Cr5Si2O12 (#2) by r2SCAN+U+rVV10 → sliding energy barrier 3.89 meV Å⁻²
TaS5 (#63) by r2SCAN+rVV10 → sliding energy barrier 5.00 meV Å⁻², interlayer sliding barrier (at the harder gap if there are two) 5.00 meV Å⁻²
SbTe5 (#10) by r2SCAN+D4 → sliding energy barrier 7.90 meV Å⁻², interlayer sliding barrier (at the harder gap if there are two) 7.90 meV Å⁻²
NbPtTe5 (#63) by r2SCAN+rVV10 → sliding energy barrier 3.05 meV Å⁻², interlayer sliding barrier (at the harder gap if there are two) 3.05 meV Å⁻²
Sc2Ge2S5 (P-3m1) by r2SCAN+rVV10 → sliding energy barrier 1.58 meV Å⁻²
ZrTe2 (#165) by r2SCAN+rVV10 → sliding energy barrier 0.35 meV Å⁻², interlayer sliding barrier (at the harder gap if there are two) 0.35 meV Å⁻²
Ta7S12 (#12) by r2SCAN+rVV10 → sliding energy barrier 2.20 meV Å⁻², interlayer sliding barrier (at the harder gap if there are two) 2.20 meV Å⁻²
CuGa2(SeO3)4 (#14) by r2SCAN+U+rVV10 → sliding energy barrier 6.90 meV Å⁻², interlayer sliding barrier (at the harder gap if there are two) 6.90 meV Å⁻²
MnTiSe4 (#10) by r2SCAN+rVV10 → sliding energy barrier 1.95 meV Å⁻², interlayer sliding barrier (at the harder gap if there are two) 1.95 meV Å⁻²
Ta2Se (P4/ncc) by r2SCAN+rVV10 → sliding energy barrier 0.91 meV Å⁻², interlayer sliding barrier (at the harder gap if there are two) 0.91 meV Å⁻²
2H-WSeS by optB86b-vdW → sliding energy barrier 2.92 meV Å⁻², interlayer sliding barrier (at the harder gap if there are two) 2.92 meV Å⁻²